Computed values

| Formula | Space group | Method | Result |
|---|---|---|---|
| NaAg2YBr6 | R3, No. 146 | r2SCAN+rVV10 | density of states effective mass for electrons 0.36 mₑ; conduction band effective density of states N_c at room temperature 5.4e+18 cm^-3; ΔE to next CB 0.81 eV; hole effective mass 1.6 mₑ; hole DOS mass m_dh 7.4 mₑ; effective valence band density of states (300 K) 5.1e+20 cm^-3 |
| Mn2P2O7 | P21/c | r2SCAN+U | density of states effective mass for electrons 0.48 mₑ; conduction band effective density of states N_c at room temperature 8.4e+18 cm^-3; separation between the lowest conduction band and the next one of the same spin 0.60 eV; hole effective mass 5.7 mₑ; hole DOS mass m_dh 7.5 mₑ; effective valence band density of states (300 K) 5.1e+20 cm^-3 |
| clinopyroxene CaNiGe2O6 | - | r2SCAN+U | density of states effective mass for electrons 0.39 mₑ; conduction band effective density of states N_c at room temperature 6e+18 cm^-3; separation between the lowest conduction band and the next one of the same spin 1.10 eV; hole effective mass 7.0 mₑ; hole DOS mass m_dh 7.3 mₑ; effective valence band density of states (300 K) 5e+20 cm^-3 |
| Cu(H3PO4)2(H2PO4)2 | P-1, No. 2 | r2SCAN+rVV10 | density of states effective mass for electrons 18 mₑ; conduction band effective density of states N_c at room temperature 1.9e+21 cm^-3; separation between the lowest conduction band and the next one of the same spin 3.57 eV; hole DOS mass m_dh 19 mₑ; effective valence band density of states (300 K) 2e+21 cm^-3; E(VB) − E(VB−1) in the spin channel of the valence-band maximum 0.15 eV |
| Ca2PbCuF8 | P-1, No. 2 | DFT-r2SCAN | density of states effective mass for electrons 9.3 mₑ; conduction band effective density of states N_c at room temperature 7.1e+20 cm^-3; separation between the lowest conduction band and the next one of the same spin 3.14 eV; exchange splitting between the conduction band minima of the two spin channels 3.08 eV; hole effective mass 3.1 mₑ; hole DOS mass m_dh 2.6 mₑ |
| HfP2O6F2 | P-3m1 | r2SCAN+rVV10 | density of states effective mass for electrons 1.5 mₑ; conduction band effective density of states N_c at room temperature 4.6e+19 cm^-3; ΔE to next CB 0.54 eV; hole effective mass 2.4 mₑ; hole DOS mass m_dh 3.8 mₑ; effective valence band density of states (300 K) 1.8e+20 cm^-3 |
| C14H9CuN6S | P-1, No. 2 | r2SCAN+rVV10 | density of states effective mass for electrons 3.3 mₑ; conduction band effective density of states N_c at room temperature 1.5e+20 cm^-3; ΔE to next CB 0.04 eV; hole effective mass 4.5 mₑ; hole DOS mass m_dh 4.8 mₑ; effective valence band density of states (300 K) 2.7e+20 cm^-3 |
| Ca4As2Se | Fd-3m | r2SCAN+rVV10 | density of states effective mass for electrons 0.41 mₑ; conduction band effective density of states N_c at room temperature 6.7e+18 cm^-3; ΔE to next CB 1.04 eV; hole effective mass 2.9 mₑ; hole DOS mass m_dh 20 mₑ; effective valence band density of states (300 K) 2.3e+21 cm^-3 |
| RbSc(SeO4)2 | P-3, No. 147 | DFT-r2SCAN | density of states effective mass for electrons 7.6 mₑ; conduction band effective density of states N_c at room temperature 5.2e+20 cm^-3; ΔE to next CB 0.56 eV; hole effective mass 7.9 mₑ; hole DOS mass m_dh 15 mₑ; effective valence band density of states (300 K) 1.4e+21 cm^-3 |
| Cs2NaAlH6 | Fm-3m, No. 225 | DFT-r2SCAN | density of states effective mass for electrons 0.40 mₑ; conduction band effective density of states N_c at room temperature 6.3e+18 cm^-3; ΔE to next CB 3.45 eV; hole effective mass 1.6 mₑ; hole DOS mass m_dh 3.0 mₑ; effective valence band density of states (300 K) 1.3e+20 cm^-3 |
| CsK2AgS2 | Pnnm, No. 58 | r2SCAN+rVV10 | density of states effective mass for electrons 0.58 mₑ; conduction band effective density of states N_c at room temperature 1.1e+19 cm^-3; ΔE to next CB 1.04 eV; hole effective mass 2.5 mₑ; hole DOS mass m_dh 6.1 mₑ; effective valence band density of states (300 K) 3.8e+20 cm^-3 |
| Ba2AlSbSe5 | Cmc2_1, No. 36 | r2SCAN+rVV10 | density of states effective mass for electrons 1.8 mₑ; conduction band effective density of states N_c at room temperature 6.1e+19 cm^-3; ΔE to next CB 0.00 eV; hole effective mass 0.86 mₑ; hole DOS mass m_dh 1.6 mₑ; effective valence band density of states (300 K) 4.9e+19 cm^-3 |
| Ba2CeFe2O6 | R-3m, No. 166 | r2SCAN+U | density of states effective mass for electrons 29 mₑ; conduction band effective density of states N_c at room temperature 4e+21 cm^-3; separation between the lowest conduction band and the next one of the same spin 0.04 eV; hole effective mass 4.2 mₑ; hole DOS mass m_dh 3.8 mₑ; effective valence band density of states (300 K) 1.8e+20 cm^-3 |
| Sr5SnS6 | C2/m | r2SCAN+rVV10 | density of states effective mass for electrons 1.0 mₑ; conduction band effective density of states N_c at room temperature 2.7e+19 cm^-3; ΔE to next CB 0.58 eV; hole effective mass 2.8 mₑ; hole DOS mass m_dh 4.1 mₑ; effective valence band density of states (300 K) 2.1e+20 cm^-3 |
| Cs2Cu2GeBr6 | C2/m, No. 12 | r2SCAN+rVV10 | density of states effective mass for electrons 0.24 mₑ; conduction band effective density of states N_c at room temperature 2.9e+18 cm^-3; ΔE to next CB 2.11 eV; hole effective mass 2.0 mₑ; hole DOS mass m_dh 3.8 mₑ; effective valence band density of states (300 K) 1.9e+20 cm^-3 |
| KEuHgBi | F-43m, No. 216 | r2SCAN+rVV10 | density of states effective mass for electrons 0.90 mₑ; conduction band effective density of states N_c at room temperature 2.1e+19 cm^-3; separation between the lowest conduction band and the next one of the same spin 0.89 eV; exchange splitting between the conduction band minima of the two spin channels 0.28 eV; hole effective mass 0.85 mₑ; hole DOS mass m_dh 4.5 mₑ |
| Li2Mg3MnO6 | C2/m, No. 12 | r2SCAN+U | density of states effective mass for electrons 1.5 mₑ; conduction band effective density of states N_c at room temperature 4.8e+19 cm^-3; separation between the lowest conduction band and the next one of the same spin 0.56 eV; exchange splitting between the conduction band minima of the two spin channels 1.24 eV; hole effective mass 2.8 mₑ; hole DOS mass m_dh 5.1 mₑ |
| Tl2Cu(SeO3)2 | C2/m, No. 12 | r2SCAN+rVV10 | density of states effective mass for electrons 8.9 mₑ; conduction band effective density of states N_c at room temperature 6.7e+20 cm^-3; separation between the lowest conduction band and the next one of the same spin 1.49 eV; hole effective mass 4.2 mₑ; hole DOS mass m_dh 5.4 mₑ; effective valence band density of states (300 K) 3.2e+20 cm^-3 |
| Er3CuGeS7 | P6_3, No. 173 | DFT-r2SCAN | density of states effective mass for electrons 1.1 mₑ; conduction band effective density of states N_c at room temperature 2.8e+19 cm^-3; ΔE to next CB 0.44 eV; hole effective mass 1.2 mₑ; hole DOS mass m_dh 1.9 mₑ; effective valence band density of states (300 K) 6.6e+19 cm^-3 |
| Cs2LiGaF6 | P-3m1, No. 164 | DFT-r2SCAN | density of states effective mass for electrons 0.52 mₑ; conduction band effective density of states N_c at room temperature 9.3e+18 cm^-3; ΔE to next CB 1.82 eV; hole effective mass 19 mₑ; hole DOS mass m_dh 20 mₑ; effective valence band density of states (300 K) 2.2e+21 cm^-3 |
| Ba4TeS3 | Cmmm, No. 65 | r2SCAN+rVV10 | density of states effective mass for electrons 0.88 mₑ; conduction band effective density of states N_c at room temperature 2.1e+19 cm^-3; ΔE to next CB 0.01 eV; hole effective mass 0.74 mₑ; hole DOS mass m_dh 0.97 mₑ; effective valence band density of states (300 K) 2.4e+19 cm^-3 |
| Ag2TeO5 | Cc, No. 9 | DFT-r2SCAN | density of states effective mass for electrons 3.6 mₑ; conduction band effective density of states N_c at room temperature 1.7e+20 cm^-3; ΔE to next CB 0.12 eV; hole effective mass 5.8 mₑ; hole DOS mass m_dh 10 mₑ; effective valence band density of states (300 K) 8e+20 cm^-3 |
| Na3FeSe3 | P21/c | DFT-r2SCAN | density of states effective mass for electrons 16 mₑ; conduction band effective density of states N_c at room temperature 1.7e+21 cm^-3; separation between the lowest conduction band and the next one of the same spin 0.00 eV; hole effective mass 2.7 mₑ; hole DOS mass m_dh 2.5 mₑ; effective valence band density of states (300 K) 1e+20 cm^-3 |
| Ba2PuSbO6 | I4/m, No. 87 | DFT-r2SCAN | density of states effective mass for electrons 5.8 mₑ; conduction band effective density of states N_c at room temperature 3.5e+20 cm^-3; separation between the lowest conduction band and the next one of the same spin 0.22 eV; exchange splitting between the conduction band minima of the two spin channels 0.47 eV; hole DOS mass m_dh 38 mₑ; effective valence band density of states (300 K) 5.8e+21 cm^-3 |
| Co2IO6 | P2/m | r2SCAN+U | density of states effective mass for electrons 8.7 mₑ; conduction band effective density of states N_c at room temperature 6.5e+20 cm^-3; separation between the lowest conduction band and the next one of the same spin 0.31 eV; hole effective mass 16 mₑ; hole DOS mass m_dh 22 mₑ; effective valence band density of states (300 K) 2.5e+21 cm^-3 |
| Tl2HgPaI6 | R3 | r2SCAN+rVV10 | density of states effective mass for electrons 13 mₑ; conduction band effective density of states N_c at room temperature 1.2e+21 cm^-3; separation between the lowest conduction band and the next one of the same spin 0.00 eV; exchange splitting between the conduction band minima of the two spin channels 0.51 eV; hole DOS mass m_dh 17 mₑ; effective valence band density of states (300 K) 1.8e+21 cm^-3 |
| RbLaCdO3 | P2_1/m, No. 11 | DFT-r2SCAN | density of states effective mass for electrons 0.63 mₑ; conduction band effective density of states N_c at room temperature 1.2e+19 cm^-3; ΔE to next CB 1.66 eV; hole effective mass 5.8 mₑ; hole DOS mass m_dh 13 mₑ; effective valence band density of states (300 K) 1.2e+21 cm^-3 |
| KCu2TaS4 | Ama2, No. 40 | DFT-r2SCAN | density of states effective mass for electrons 3.5 mₑ; conduction band effective density of states N_c at room temperature 1.6e+20 cm^-3; ΔE to next CB 0.00 eV; hole effective mass 1.7 mₑ; hole DOS mass m_dh 2.6 mₑ; effective valence band density of states (300 K) 1e+20 cm^-3 |
| LiPdRhF6 | P-31c, No. 163 | DFT-r2SCAN | density of states effective mass for electrons 23 mₑ; conduction band effective density of states N_c at room temperature 2.8e+21 cm^-3; separation between the lowest conduction band and the next one of the same spin 0.00 eV; hole effective mass 10 mₑ; hole DOS mass m_dh 20 mₑ; effective valence band density of states (300 K) 2.2e+21 cm^-3 |
| Sr3WO6 | R-3, No. 148 | DFT-r2SCAN | density of states effective mass for electrons 3.2 mₑ; conduction band effective density of states N_c at room temperature 1.4e+20 cm^-3; ΔE to next CB 0.14 eV; hole effective mass 5.8 mₑ; hole DOS mass m_dh 14 mₑ; effective valence band density of states (300 K) 1.4e+21 cm^-3 |
| Li5OsO5 | C2/m, No. 12 | DFT-r2SCAN | density of states effective mass for electrons 7.4 mₑ; conduction band effective density of states N_c at room temperature 5e+20 cm^-3; separation between the lowest conduction band and the next one of the same spin 0.01 eV; hole effective mass 6.0 mₑ; hole DOS mass m_dh 6.2 mₑ; effective valence band density of states (300 K) 3.9e+20 cm^-3 |
| Tl2Hg(SeO3)2 | R-3m | DFT-r2SCAN | density of states effective mass for electrons 1.5 mₑ; conduction band effective density of states N_c at room temperature 4.6e+19 cm^-3; ΔE to next CB 1.19 eV; hole effective mass 1.8 mₑ; hole DOS mass m_dh 4.0 mₑ; effective valence band density of states (300 K) 2e+20 cm^-3 |